MgCdZn8O10 [P3m1] was studied in DFT (PBEsol), where its cell volume V equals 244.9 Å³ and its number of formula units Z equals 1.
Ti2H [C2/m] was studied in N12, where its cell volume V (Z = 2) equals 69.00 Å³.
Within r2SCAN+D3(BJ), SSc2Se2 [R-3m] is found to have a cell volume V (hexagonal axes) of 341.4 Å³ and a number of atoms in the cell of 15.
AgTi4Zn [P4/mmm] was studied in PET-OMat-S (machine-learned potential), where its cell volume V (6 atoms) equals 101.0 Å³ and its volume per atom equals 16.83 Å³.
Ba2FN [R-3m] was studied in PET-MAD-S 1.6 (machine-learned potential), where its cell volume V (hexagonal axes, 12 atoms) equals 277.9 Å³.
Br3CaMgPSn [Pmmm] was studied in MACE-MPA-0 (machine-learned potential), where its cell volume V (Z = 1) equals 198.9 Å³ and its volume per atom equals 28.41 Å³.
Within DFT (PBEsol), Au7Ni [I4/mmm] is found to have a cell volume V (Z = 2) of 259.3 Å³ and a volume per atom of 16.21 Å³.
Y8HfTi3Sn4O28 [P2/m] was studied in r2SCANh, where its cell volume V equals 541.6 Å³ and its number of atoms in the cell equals 44.
Within DFT (PBEsol), Ta2MnPd9 [P4/mmm] is found to have a cell volume V (Z = 1) of 177.8 Å³.
CdN2Si [P-6m2] was studied in PBEsol+D3(BJ), where its cell volume V (4 atoms) equals 54.96 Å³ and its volume per atom equals 13.74 Å³.
Within r2SCAN+rVV10, CaKSb [F-43m] is found to have a cell volume V (12 atoms) of 462.0 Å³.
Within DFT-LDA, ScSi2 (scandium disilicide) [P2_1/m] is found to have a cell volume V (Z = 2) of 95.42 Å³ and a volume per atom of 15.90 Å³.
O2P2S3Sr2 [C2/m] was studied in MACE-MPA-0+D3(BJ) (machine-learned potential), where its cell volume V equals 346.0 Å³ and its number of formula units Z equals 2.
Within optB88-vdW, zirconium tin carbide MAX phase is found to have a cell volume V of 145.0 Å³ and a number of atoms in the cell of 8.
Within r2SCAN+rVV10, MnNb2S4 [Pc] is found to have a cell volume V (Z = 2) of 246.0 Å³.
CsPbFBr2 [P4/mmm] was studied in rev-vdW-DF2, where its cell volume V equals 179.3 Å³ and its number of formula units Z equals 1.
Within HSE06 hybrid DFT, Cd2HgSn3Te6 [P3m1] is found to have a cell volume V of 483.9 Å³, a number of formula units Z of 1 and a volume per atom of 40.33 Å³.
Within r2SCAN meta-GGA, Ge2Pd3Zr [Pmc2_1] is found to have a cell volume V of 197.6 Å³ and a number of formula units Z of 2.
Within r2SCAN meta-GGA, Y3MnRh8 [R3m] is found to have a cell volume V (hexagonal axes) of 614.5 Å³, a number of atoms in the cell of 36 and a volume per atom of 17.07 Å³.
La2NiSn [Pnma] was studied in SevenNet-0 (machine-learned potential) (remark: doubtful: it relaxed to a cell whose proportions differ from the given one's by over 8%), where its cell volume V equals 452.8 Å³, its number of atoms in the cell equals 16 and its volume per atom equals 28.30 Å³.
Within r2SCAN meta-GGA, Pt5Si3 [Fmmm] is found to have a cell volume V (64 atoms) of 1007 Å³.
N2S2Sr5 [C2/m] was studied in r2SCAN+rVV10, where its cell volume V equals 447.5 Å³ and its number of atoms in the cell equals 18.
Within r2SCAN meta-GGA, AgAu2Ga2Sc [P-3m1] is found to have a cell volume V of 106.1 Å³ and a number of formula units Z of 1.
Within r2SCAN+rVV10, TlCu(CO3)(OH) [P6_3/m] is found to have a cell volume V of 609.6 Å³ and a number of atoms in the cell of 48.
Within r2SCAN meta-GGA, AlRbSe2 [I4/mcm] is found to have a cell volume V (Z = 4) of 452.1 Å³.
Br4CaLiNa [Cm] was studied in DFT (PBEsol) (remark: doubtful), where its cell volume V (Z = 2) equals 393.5 Å³ and its volume per atom equals 28.11 Å³.
C3Hf2V [I4/mmm] was studied in WC, where its cell volume V equals 135.2 Å³ and its number of atoms in the cell equals 12.
C (carbon) [Fd-3m] was studied in optB88-vdW, where its cell volume V equals 45.67 Å³, its number of atoms in the cell equals 8 and its volume per atom equals 5.709 Å³.
Within PET-OMAD-S (machine-learned potential), MoPt2-type Ni2V is found to have a cell volume V of 65.87 Å³, a number of atoms in the cell of 6 and a volume per atom of 10.98 Å³.
Within DFT (PBE), ZnGeN2 (zinc germanium nitride) [P3m1] is found to have a cell volume V (Z = 1) of 47.93 Å³.
Within DFT (PBE), Tm2Ni17B3 [R-3m] is found to have a cell volume V (hexagonal axes, 66 atoms) of 775.5 Å³.
Within r2SCAN+rVV10, AgAsSnTe3 [P2_1/m] is found to have a cell volume V of 339.0 Å³ and a number of atoms in the cell of 12.